DFT results

[DFT-r2SCAN] MgNi2In2 in P-3m1: mean Bader basin volume V_Bader of Mg = 6.0 Å^3, mean Bader basin volume V_Bader of Ni = 17.9 Å^3, mean Bader basin volume V_Bader of In = 21.7 Å^3
[DFT-r2SCAN] Au6Zn2Al in C2/m: mean Bader basin volume V_Bader of Au = 19.6 Å^3, mean Bader basin volume V_Bader of Zn = 11.7 Å^3, mean Bader basin volume V_Bader of Al = 6.8 Å^3
[r2SCAN+rVV10] C7H6AgClO3 in C2/c: mean Bader basin volume V_Bader of Ag = 22.5 Å^3, mean Bader basin volume V_Bader of H = 4.6 Å^3, mean Bader basin volume V_Bader of C = 9.8 Å^3, mean Bader basin volume V_Bader of O = 15.4 Å^3, mean Bader basin volume V_Bader of Cl = 29.1 Å^3
[DFT-r2SCAN] Hf2SnC in R-3m: mean Bader basin volume V_Bader of Hf = 13.8 Å^3, mean Bader basin volume V_Bader of Sn = 28.1 Å^3, mean Bader basin volume V_Bader of C = 14.3 Å^3
[r2SCAN+rVV10] (P3N5H5Cl4)(P2O2NCl4) in P-1: mean Bader basin volume V_Bader of P = 4.3 Å^3, mean Bader basin volume V_Bader of O = 18.3 Å^3, mean Bader basin volume V_Bader of N = 18.5 Å^3, mean Bader basin volume V_Bader of H = 2.7 Å^3, mean Bader basin volume V_Bader of Cl = 31.5 Å^3
[DFT-r2SCAN] Sr2YBiO6 in C2/m: mean Bader basin volume V_Bader of Sr = 17.3 Å^3, mean Bader basin volume V_Bader of Y = 12.0 Å^3, mean Bader basin volume V_Bader of Bi = 12.2 Å^3, mean Bader basin volume V_Bader of O = 15.1 Å^3
[r2SCAN+rVV10] LiGa4I5 in I4: mean Bader basin volume V_Bader of Li = 4.5 Å^3, mean Bader basin volume V_Bader of Ga = 24.2 Å^3, mean Bader basin volume V_Bader of I = 45.8 Å^3
[DFT-r2SCAN] terbium trialuminide in R-3m: mean Bader basin volume V_Bader of Tb = 18.0 Å^3, mean Bader basin volume V_Bader of Al = 19.9 Å^3